First-principles data

- CaPdBN [P4/nmm]: r²SCAN conventional cell volume (Z = 2) 108.0 Å³, volume per atom 13.50 Å³
- LuPd2Ag [P4/mmm]: r2SCAN+D3(BJ)-ATM+SOC conventional cell volume (Z = 1) 68.17 Å³
- rhombohedral tetraarsenic triselenide [R-3m, No. 166]: r2SCAN+D4 conventional cell volume (hexagonal axes, 42 atoms) 967.7 Å³, volume per atom 23.04 Å³
- La2PbHfO6 [R-3]: GGA-PBE conventional cell volume (hexagonal axes, 30 atoms) 496.8 Å³
- rhombohedral In5N2PAs2 [R3m, No. 160]: r²SCAN conventional cell volume (hexagonal axes, 30 atoms) 670.3 Å³, volume per atom 22.34 Å³
- monoclinic hafnium aluminum germanide Hf2AlGe2 [C2/m, No. 12]: r2SCAN+SOC conventional cell volume (10 atoms) 176.3 Å³
- LaPd4In6 [P-6m2]: r²SCAN conventional cell volume (Z = 1) 230.1 Å³
- MgSn2ZnTe4 [Pmm2]: r²SCAN conventional cell volume (8 atoms) 284.4 Å³
- monoclinic scandium gallium aluminum nitride Sc2Ga3Al3N8 [Pm, No. 6]: PET-OMAD-S (machine-learned potential) conventional cell volume 187.3 Å³, number of formula units Z 1
- C16H48Ge4Al2P2 [P-1]: r2SCAN+D3(BJ) conventional cell volume 710.9 Å³, number of atoms in the cell 72
- Sc2FeRh [Fm-3m]: r²SCAN conventional cell volume 266.7 Å³, number of formula units Z 4
- orthorhombic polonium(IV) oxide [Pbca, No. 61]: r²SCAN conventional cell volume 362.6 Å³, number of formula units Z 8
- cubic ordered LiMg0.5Cd0.5 [Fm-3m, No. 225]: vdW-DF-cx conventional cell volume (16 atoms) 290.5 Å³, volume per atom 18.16 Å³
- rhombohedral yttrium indium telluride YInTe2 [R-3m, No. 166]: r2SCAN+rVV10 conventional cell volume (hexagonal axes) 400.8 Å³, number of formula units Z 3
- rhombohedral Pd3TeSe3 [R3m, No. 160]: rev-vdW-DF2 conventional cell volume (hexagonal axes) 430.1 Å³, number of atoms in the cell 21
- tetragonal lanthanum iridium germanide La3Ir4Ge16 [I4/mmm, No. 139]: r²SCAN conventional cell volume 921.8 Å³, number of formula units Z 2, volume per atom 20.04 Å³
- BiIrTe [P213]: r2SCAN+rVV10 conventional cell volume (Z = 4) 279.7 Å³
- IrRh2Co2Ni3 [Fmmm]: MACE-MPA-0 (machine-learned potential) conventional cell volume 398.5 Å³, number of atoms in the cell 32
- CsTb2CuSe4 [Cmcm]: r²SCAN conventional cell volume (Z = 4) 879.4 Å³, volume per atom 27.48 Å³
- monoclinic magnesium cadmium zinc sulfide Mg2CdZnS4 [Pm, No. 6]: r²SCAN conventional cell volume (8 atoms) 180.3 Å³
- monoclinic HgSbSe2I [C2/m, No. 12]: r²SCAN conventional cell volume 624.3 Å³, number of formula units Z 4
- CsCl-type SiRu: r²SCAN conventional cell volume 24.72 Å³, number of atoms in the cell 2
- cubic intermetallic NbRhPb [F-43m, No. 216]: LDA conventional cell volume (12 atoms) 236.2 Å³, volume per atom 19.68 Å³
- 3C-carborundum: r²SCAN conventional cell volume 82.64 Å³, number of atoms in the cell 8